Task: estimate the r²SCAN result for orthorhombic PrSmThAl4 (space group Imm2, no. 44).
Answer: E_f -0.44 eV/atom

Q: What does r2SCAN+rVV10 give for monoclinic CaWO4 (space group P2/c, no. 13)?
A: The density ρ is 6.40 g cm⁻³, the E_compound − E_competing phases is 29 meV atom⁻¹ and the cohesive energy E_c is 6.55 eV/atom.
In the lab, CaWO4 (I41/a) shows a density of 6.12 g/cm³ (293 K).